DFT results

With DFT-r2SCAN, we obtain for orthorhombic PdCa$_{5}$ [No. 51] a convex hull distance ΔE$_{hull}$ of 34 meV/atom, an E$_{coh}$ of 2.67 eV/atom, a density of states at the Fermi level of 0.79 per eV per atom, a band-structure Sommerfeld coefficient γ$_{band}$ of 11.16 mJ/(mol K²) and a D$_{calc}$ of 2.39 g cm⁻³.
With DFT-r2SCAN, we obtain for monoclinic Ni$_{2}$Zr$_{2}$As$_{3}$ [No. 12] a convex hull distance ΔE$_{hull}$ of 37 meV/atom, an E$_{coh}$ of 5.07 eV/atom, a density of states at the Fermi level of 0.45 per eV per atom, a band-structure Sommerfeld coefficient γ$_{band}$ of 7.35 mJ/(mol K²) and a D$_{calc}$ of 7.45 g cm⁻³.
With DFT-r2SCAN, we obtain for tetragonal Au$_{2}$NiTa [No. 99] a convex hull distance ΔE$_{hull}$ of 90 meV/atom, an E$_{coh}$ of 4.94 eV/atom, a density of states at the Fermi level of 0.61 per eV per atom, a band-structure Sommerfeld coefficient γ$_{band}$ of 5.80 mJ/(mol K²), a D$_{calc}$ of 16.72 g cm⁻³ and a formation energy with SOC of -0.087 eV/atom.
Calculations on tetragonal YCa$_{4}$Se$_{5}$ [No. 87] with r2SCAN+rVV10 yield a convex hull distance ΔE$_{hull}$ of 16 meV/atom, an E$_{coh}$ of 4.93 eV/atom, a density of states at the Fermi level of 0.25 per eV per atom, a band-structure Sommerfeld coefficient γ$_{band}$ of 5.8 mJ/(mol K²) and a D$_{calc}$ of 4.26 g cm⁻³.
Calculations on delafossite InAgO$_{2}$ [No. 166] with PET-OMAD-S (machine-learned potential) yield an average linear thermal expansion coefficient at 300 K of 7.054 ppm/°C, a Gruneisen gamma at 300 K of 1.042, a constant-pressure heat capacity (Cp) at 300 K of 83.20 J/(mol K) and a S at 298.15 K of 108.20 J/(mol K).
Calculations on orthorhombic MoTa$_{5}$ [No. 65] with PBEsol+DMFT yield an electronic heat capacity coefficient of 16.464 mJ/(mol K²).
With DFT-r2SCAN, we obtain for rhombohedral MgCu$_{2}$Se$_{2}$ [No. 166] a Cv (T = 50 K) of 47.0 J/(mol K), a Cv (T = 100 K) of 88.0 J/(mol K), a Cv (T = 200 K) of 113.0 J/(mol K), a Cv (T = 298 K) of 119.0 J/(mol K), a Cv (T = 600 K) of 123.5 J/(mol K) and a Cv (T = 1000 K) of 124.0 J/(mol K).
With PET-OMat, harmonic, on a structure that the potential relaxed and DFT didn't, we obtain for monoclinic MnLa$_{2}$SrO$_{6}$ [No. 14] an upper-to-lower edge frequency ratio of the lowest phonon band gap (machine-learning potential, 1 if no gap) of 1, a zero-point energy from a machine-learned potential of 53.6 meV/atom and a MLIP vibrational entropy S$_{vib}$ at 298 K of 234 J/(mol K).